{"compound": "AlCuIrNb", "space_group": "P4_2/mmc", "method": "r2SCAN", "unit cell volume (8 atoms) [Å³]": 117.5}
{"compound": "InBP2", "space_group": "R3m", "method": "PBE", "unit cell volume (hexagonal axes) [Å³]": 222.7, "number of atoms in the cell": 12, "volume per atom [Å³]": 18.56}
{"compound": "Cu2Hf", "space_group": "P6/mmm", "method": "HSE06", "unit cell volume (Z = 1) [Å³]": 45.52}
{"compound": "HfInNb2", "space_group": "P4/mmm", "method": "SCAN", "unit cell volume (4 atoms) [Å³]": 77.58}
{"compound": "S3SeTeZn5", "space_group": "Imm2", "method": "PET-OMAD-S+D3(BJ) (machine-learned potential)", "unit cell volume [Å³]": 415.7, "number of formula units Z": 2}
{"compound": "OPYZn", "space_group": "R-3m", "method": "r²SCAN+rVV10", "unit cell volume (hexagonal axes) [Å³]": 390.5, "number of atoms in the cell": 24}
{"compound": "tetragonal BiOI", "space_group": "P4/nmm", "method": "SCAN", "unit cell volume (Z = 2) [Å³]": 152.8}
{"compound": "NaScGe2O6", "space_group": "C2/c", "method": "PBEsol", "unit cell volume (40 atoms) [Å³]": 497.8, "volume per atom [Å³]": 12.45}
{"compound": "In4Ta3Zr3", "space_group": "Amm2", "method": "PBE", "unit cell volume (Z = 2) [Å³]": 424.0}
{"compound": "K2SSr2Te2", "space_group": "Immm", "method": "PET-MAD-S 1.6 (machine-learned potential)", "unit cell volume [Å³]": 510.9, "number of atoms in the cell": 14, "volume per atom [Å³]": 36.50}
{"compound": "Ta5VW6", "space_group": "Immm", "method": "r2SCAN", "unit cell volume (24 atoms) [Å³]": 394.3, "volume per atom [Å³]": 16.43}
{"compound": "FeNb2Ni9", "space_group": "P4/mmm", "method": "r2SCAN", "unit cell volume [Å³]": 140.2, "number of formula units Z": 1, "volume per atom [Å³]": 11.69}
{"compound": "Fe5Ge2", "space_group": "R-3m", "method": "r2SCAN", "unit cell volume (hexagonal axes, Z = 3) [Å³]": 260.6}
{"compound": "AgCuIn4", "space_group": "P4/mmm", "method": "r²SCAN+D3(BJ)", "unit cell volume [Å³]": 131.6, "number of atoms in the cell": 6}
{"compound": "Cl2Cs2F2Pb", "space_group": "I4/mmm", "method": "SevenNet-l3i5 (machine-learned potential)", "unit cell volume (14 atoms) [Å³]": 440.1}
{"compound": "CaCs2O7Ta2", "space_group": "I4/mmm", "method": "r2SCAN", "unit cell volume (Z = 2) [Å³]": 385.0}
{"compound": "Li3CrH6", "space_group": "R-3", "method": "r2SCAN", "unit cell volume (hexagonal axes, 60 atoms) [Å³]": 522.6}
{"compound": "ordered Mg0.5Hg0.5Se", "space_group": "P6_3mc", "method": "PBE", "unit cell volume (8 atoms) [Å³]": 230.6}
{"compound": "InLa2", "space_group": "P-6m2", "method": "r2SCAN", "unit cell volume [Å³]": 199.6, "number of formula units Z": 2}
{"compound": "InGa3N2As2", "space_group": "Cm", "method": "PBEsol", "unit cell volume [Å³]": 283.4, "number of formula units Z": 2, "volume per atom [Å³]": 17.71}
{"compound": "LaPtSi", "space_group": "I4_1md", "method": "r²SCAN+rVV10", "unit cell volume [Å³]": 264.1, "number of atoms in the cell": 12}
{"compound": "InGaAs2", "space_group": "P-4m2", "method": "MACE-MPA-0 (machine-learned potential)", "unit cell volume [Å³]": 320.2, "number of formula units Z": 3}
{"compound": "ordered Hf0.5Ti0.5O2", "space_group": "P2_1/m", "method": "PBEsol", "unit cell volume [Å³]": 221.5, "number of atoms in the cell": 12}
{"compound": "BiMn2O5", "space_group": "Pbam", "method": "LAK", "unit cell volume (32 atoms) [Å³]": 385.9, "volume per atom [Å³]": 12.06}
{"compound": "PdSiTi", "space_group": "P-62m", "method": "r²SCAN+rVV10", "unit cell volume [Å³]": 131.8, "number of formula units Z": 3, "volume per atom [Å³]": 14.64}
{"compound": "Bi2O2Te", "space_group": "I4/mmm", "method": "SCAN+rVV10", "unit cell volume [Å³]": 200.8, "number of atoms in the cell": 10, "volume per atom [Å³]": 20.08}
{"compound": "Li2HfP2", "space_group": "P-4m2", "method": "r²SCAN+rVV10", "unit cell volume (Z = 1) [Å³]": 97.85}
{"compound": "KCs3BrICl2", "space_group": "P4/mmm", "method": "LDA", "unit cell volume [Å³]": 337.1, "number of formula units Z": 1, "volume per atom [Å³]": 42.14}
{"compound": "Mo3Nb2Si10", "space_group": "Fmmm", "method": "r²SCAN+SOC", "unit cell volume (60 atoms) [Å³]": 831.7, "volume per atom [Å³]": 13.86}
{"compound": "Ge2Te3", "space_group": "P1", "method": "r2SCAN", "unit cell volume [Å³]": 760.0, "number of atoms in the cell": 20}
{"compound": "Cd3GaIn2P3Se3", "space_group": "Cm", "method": "rMS-RPBEl", "unit cell volume [Å³]": 640.6, "number of formula units Z": 2}
{"compound": "AuBr2Cs", "space_group": "P4/nmm", "method": "HSE06", "unit cell volume (8 atoms) [Å³]": 288.2, "volume per atom [Å³]": 36.03}